DFT results

AgNCO in P-1, triclinic; rev-vdW-DF2; relative energy vs. Cmcm ordering 9.031 meV per atom